{"formula": "titanium tungsten nitride Ti3WN6", "sg": "Ia-3, #206", "xc": "DFT (r2SCAN)", "B0 [GPa]": 249}
{"formula": "lithium calcium iodide Li2CaI4", "sg": "C2/m, #12", "xc": "DFT (r2SCAN)", "B0 [GPa]": 13}
{"formula": "silver vanadium fluoride AgV2F12", "sg": "P-1, #2", "xc": "r2SCAN+rVV10", "B0 [GPa]": 22}
{"formula": "Ti-Mn-Cu-Cd compound Ti4MnCu3Cd2", "sg": "P4mm, #99", "xc": "DFT (r2SCAN)", "B0 [GPa]": 124}
{"formula": "sodium tungsten oxide Na2W2O7", "sg": "Cmc2_1, #36", "xc": "DFT (r2SCAN)", "B0 [GPa]": 88}
{"formula": "Ca-Rh-Sn compound CaRh3Sn2", "sg": "P6/mmm, #191", "xc": "hybrid DFT (HSE06)", "B0 [GPa]": 126}
{"formula": "lanthanum platinum selenide La6PtSe5", "sg": "C2/m, #12", "xc": "r2SCAN+rVV10", "B0 [GPa]": 71}
{"formula": "Ba-Pt-Au compound Ba2PtAu", "sg": "R3m, #160", "xc": "PET-OMat-S (machine-learned potential)", "B0 [GPa]": 14}
{"formula": "calcium nickel oxide Ca3Ni2O6", "sg": "I4/mmm, #139", "xc": "r2SCAN+U", "B0 [GPa]": 131}
{"formula": "Ac2NiO4", "sg": "I4/mmm", "xc": "r2SCAN+U", "B0 [GPa]": 150}
{"formula": "sodium barium vanadium fluoride NaBaVF6", "sg": "P312, #149", "xc": "r2SCAN+U", "B0 [GPa]": 52}
{"formula": "Ti-Mo-Ga compound Ti4MoGa3", "sg": "I4/mmm, #139", "xc": "DFT (r2SCAN)", "B0 [GPa]": 143}
{"formula": "cesium lithium cerium sulfide CsLiCeS3", "sg": "P2_1/m, #11", "xc": "r2SCAN+rVV10", "B0 [GPa]": 29}
{"formula": "Ba6AsP2", "sg": "C2/m", "xc": "r2SCAN+rVV10", "B0 [GPa]": 14}
{"formula": "Re-Os compound ReOs2", "sg": "Cmcm, #63", "xc": "DFT (r2SCAN)", "B0 [GPa]": 420}
{"formula": "Mg-Cu compound Mg3Cu2", "sg": "P4_2/mnm, #136", "xc": "DFT (r2SCAN)", "B0 [GPa]": 67}
{"formula": "ordered In0.5Ga0.5S0.75Te0.25", "sg": "P3m1, #156", "xc": "DFT (LDA)", "B0 [GPa]": 33}
{"formula": "La3AgGeTe7", "sg": "P63", "xc": "r2SCAN+rVV10", "B0 [GPa]": 46}
{"formula": "NdRh3B2", "sg": "P6/mmm", "xc": "DFT (r2SCAN)", "B0 [GPa]": 216}
{"formula": "NiMn", "sg": "P4/mmm", "xc": "DFT-PBEsol", "B0 [GPa]": 182}
{"formula": "sodium barium bismuth telluride NaBa2BiTe", "sg": "P4/nmm, #129", "xc": "r2SCAN+rVV10", "B0 [GPa]": 28}
{"formula": "AgTlSSe", "sg": "I2_12_12_1, #24", "xc": "PET-OMat-S (machine-learned potential)", "B0 [GPa]": 43}
{"formula": "Cs3MoO4", "sg": "Pnma", "xc": "r2SCAN+U", "B0 [GPa]": 24}
{"formula": "2H-CuScO2", "sg": "P6_3/mmc, #194", "xc": "DFT (r2SCAN)", "B0 [GPa]": 150}
{"formula": "hafnium antimonide Hf3Sb", "sg": "I-4, #82", "xc": "DFT-PBEsol", "B0 [GPa]": 123}
{"formula": "LaGe2TaO8", "sg": "I-4, #82", "xc": "DFT-PBEsol", "B0 [GPa]": 195}
{"formula": "Sr-In-Sn compound SrIn2Sn2", "sg": "R-3m, #166", "xc": "DFT (r2SCAN)", "B0 [GPa]": 35}
{"formula": "Zr2Pd3Au2", "sg": "C2/m", "xc": "DFT (r2SCAN)", "B0 [GPa]": 171}
{"formula": "Ca5InAl2", "sg": "I4/mcm", "xc": "DFT (r2SCAN)", "B0 [GPa]": 30}
{"formula": "ordered Al0.25Ga0.75N", "sg": "Cm, #8", "xc": "DFT (r2SCAN)", "B0 [GPa]": 201}
{"formula": "gold aluminum telluride AuAlTe2", "sg": "Pccm, #49", "xc": "r2SCAN+rVV10", "B0 [GPa]": 20}
{"formula": "tin silicide SnSi5", "sg": "Imm2, #44", "xc": "DFT-PBEsol", "B0 [GPa]": 82}